When monoclinic MoReCl$_{7}$ [P2$_{1}$/c] is calculated with r2SCAN+U+rVV10, the unit cell volume is 861.1 Å³ and the number of formula units Z is 4.
We ran r2SCAN meta-GGA on La2NiPt3P4 [P-4m2] and found that its unit cell volume (Z = 1) is 175.2 Å³.
We ran PET-OMAD-S+D3(BJ) (machine-learned potential) on tetragonal indium(II) oxide [I4/mmm] and found that its unit-cell volume is 143.2 Å³, its number of atoms in the cell is 8 and its volume per atom is 17.90 Å³.
When cubic HGaO$_{2}$ [P2$_{1}$3] is calculated with DFT (PBEsol), the conventional cell volume (16 atoms) is 119.5 Å³ and the volume per atom is 7.468 Å³.
We ran r2SCAN meta-GGA on tetragonal Ta$_{2}$Ag$_{9}$Ni [P4/mmm] (remark: doubtful) and found that its unit cell volume (Z = 1) is 204.1 Å³.
We ran PET-OMAD-S (machine-learned potential) on CuPt-ordered Ga$_{2}$PAs and found that its volume of the unit cell (hexagonal axes, 12 atoms) is 256.5 Å³.
We ran r2SCAN meta-GGA on orthorhombic Li$_{3}$TiF$_{8}$ [Cmcm] and found that its unit cell volume (Z = 4) is 540.5 Å³.
We ran r2SCAN+U on orthorhombic Sr$_{3}$LaFe$_{2}$O$_{8}$ [Amm2] and found that its conventional cell volume is 374.9 Å³ and its number of atoms in the cell is 28.
We ran MACE-MPA-0 (machine-learned potential) on ScInTe2 [P63/mmc] and found that its unit cell volume is 249.2 Å³ and its number of atoms in the cell is 8.
We ran SevenNet-l3i5 (machine-learned potential) on trigonal Cd$_{5}$PbSe$_{6}$ [P$\bar{3}$m1] and found that its volume of the unit cell (12 atoms) is 296.1 Å³.
When orthorhombic V$_{5}$NbC$_{2}$N$_{4}$ [Amm2] is calculated with DFT (PBEsol), the cell volume (Z = 2) is 227.5 Å³.
When trigonal Ga$_{3}$AlPSb$_{3}$ [P3m1] is calculated with HSE06 hybrid DFT, the volume of the conventional unit cell is 213.2 Å³, the number of atoms in the cell is 8 and the volume per atom is 26.65 Å³.